- monoclinic As$_2$O$_7$Zn$_2$ in P2$_1$/c, no. 14: DFT-r2SCAN mass density 5.14 g/cm³, formation energy ΔE$_{cp}$ relative to the most competing phases 35 meV/atom, cohesive energy 4.04 eV/atom
- cubic FeSbTi in F$\bar{4}$3m, no. 216: DFT-r2SCAN mass density 6.94 g/cm³, formation energy ΔE$_{cp}$ relative to the most competing phases 22 meV/atom, cohesive energy 4.32 eV/atom, density of states at the Fermi level 0.40 per eV per atom